DFT results

formula, symmetry, theory, remark, energy of mixing from In and Sn in the I4/mmm structure [meV/atom]
In3Sn, I4/mmm, DFT-r2SCAN, doubtful: it includes the strain energy of another functional's geometry, 6.361